Calculated properties

r²SCAN gives strontium diselenite (SrSe2O5) (space group P-1, no. 2) a volume of the conventional unit cell (32 atoms) of 513.6 Å³ and a volume per atom of 16.05 Å³.
r2SCAN+rVV10 predicts that PSeS3 (space group P21/c, no. 14) has a unit-cell volume of 519.2 Å³ and a number of atoms in the cell of 20.
r2SCAN+U gives Cs3TlNi2F9 (cesium thallium nickel fluoride) (space group P-3m1, no. 164) a unit cell volume of 246.4 Å³, a number of formula units Z of 1 and a volume per atom of 16.43 Å³.
HSE predicts that BeB2S4 (space group I-4, no. 82) has a conventional cell volume of 196.0 Å³ and a number of formula units Z of 2.
GFN1-xTB (tight binding) gives rock-salt PbTe (space group Fm-3m) a unit cell volume (Z = 4) of 241.3 Å³.
rev-vdW-DF2 gives Ga8Ge3SbBr32 (space group C2/m, no. 12) a unit cell volume (Z = 2) of 2900 Å³.
r2SCAN+U gives Ru2WO6 (space group P42/mnm) a unit cell volume of 193.5 Å³ and a number of formula units Z of 2.
r2SCAN+rVV10 gives K2Ge3O7 (space group C2/c, no. 15) a unit cell volume of 740.6 Å³, a number of atoms in the cell of 48 and a volume per atom of 15.43 Å³.
GGA-PBE predicts that ScYSi2O7 (space group C2/m, no. 12) has a unit cell volume of 549.9 Å³ and a number of formula units Z of 4.
r²SCAN predicts that Be4NiO5 (beryllium nickel oxide) (space group R3m, no. 160) has a unit-cell volume (hexagonal axes, Z = 3) of 223.2 Å³ and a volume per atom of 7.440 Å³.
EAM (force field) predicts that AuCu5 (space group Pmmn) has a conventional cell volume of 150.7 Å³ and a number of formula units Z of 2.
r2SCAN+rVV10 predicts that Cs2PaPuS4 (cesium protactinium plutonium sulfide) (space group P2/m, no. 10) has a unit-cell volume of 236.0 Å³, a number of atoms in the cell of 8 and a volume per atom of 29.50 Å³.